Computed values

Task: estimate the r2SCAN result for Mn2Fe3Ga3 (space group No. 65).
Answer: magnetic moment per formula unit 13.0 μB

Task: estimate the r2SCAN result for MnNiV2O6 (space group No. 2) (remark: another spin order may be lower).
Answer: magnetic moment per formula unit 3.0 μB

Task: estimate the rSCAN result for MnCu4Hg5 (space group No. 123) (remark: another spin order may be lower).
Answer: net moment 4.04 μB/formula unit

Task: estimate the r²SCAN+U result for ZnFeSn2O6 (space group No. 1) (remark: the magnetic order is undecided).
Answer: total spin moment 0.00 μB per formula unit

Task: estimate the PBEsol result for RuAg3Co2 (space group No. 156) (remark: another spin order may be lower).
Answer: magnetic moment per formula unit 3.31 μB

Q: What does r2SCAN give for BaGa2PH2 (space group No. 12)?
A: The magnetic moment is 0.00 μB per formula unit.

Task: estimate the PBE result for K2CoPdF6 (space group No. 11).
Answer: total magnetic moment per formula unit 0.00 μB

Task: estimate the r2SCAN result for TlBiO3 (space group Pna21).
Answer: magnetic moment 0.00 μB per formula unit

Q: What does PBEsol give for Fe5Co2Ge (space group No. 139) (remark: another spin order may be lower)?
A: The magnetic moment per formula unit is 14.75 μB.

Q: What does r2SCAN give for Sr2Co3O5 (space group No. 65) (remark: another spin order may be lower)?
A: The net magnetic moment is 6.49 μB/formula unit.

Task: estimate the r2SCAN result for Mn40Fe15P (space group No. 1).
Answer: net moment 0.00 μB/formula unit

Q: What does r2SCAN give for Ba2AsH (space group No. 164)?
A: The magnetic moment is 0.00 μB/formula unit.

Task: estimate the r²SCAN+rVV10 result for La5Pb2Sb (space group Pbam).
Answer: net moment 1.49 μB per formula unit

Task: estimate the optB88-vdW result for rhombohedral MnBi2Se4 (remark: other calculations of this phase find no net moment).
Answer: total magnetic moment 5.00 μB per formula unit

Q: What does HSE12s give for Ni5Cu4 (space group No. 139) (remark: doubtful: the run may have ended in a false, metastable or unconverged electronic or spin state)?
A: The total spin moment is 3.91 μB/formula unit.

Q: What does HSE06 give for HfV2S4 (space group No. 74)?
A: The net moment per formula unit is 0.00 μB.

Q: What does r2SCAN give for Hf3Ge (space group No. 86)?
A: The magnetic moment per formula unit is 0.00 μB.

Task: estimate the r²SCAN+U result for Al3V3O8 (space group No. 166).
Answer: total magnetic moment 0.00 μB/formula unit

Q: What does BEEF-vdW give for Co5NiSi6 (space group No. 12) (remark: another spin order may be lower)?
A: The total spin moment per formula unit is 1.62 μB.

Task: estimate the r2SCAN result for InZr4N3 (space group No. 194).
Answer: magnetic moment per formula unit 0.00 μB

Q: What does HSE06 give for Cs2MnCl4Br2 (space group No. 139) (remark: other calculations of this phase find no net moment)?
A: The net magnetic moment is 3.00 μB/formula unit.

Task: estimate the WC result for MnFeGe (space group P63/mmc) (remark: other calculations of this phase find no net moment).
Answer: net moment 2.67 μB per formula unit

Q: What does r²SCAN+U give for Sr2Ca3V3O13 (space group No. 11)?
A: The net magnetic moment is 0.00 μB per formula unit.

Q: What does r2SCAN give for FeAl (space group No. 74) (remark: other calculations of this phase find no net moment)?
A: The total spin moment is 2.19 μB/formula unit.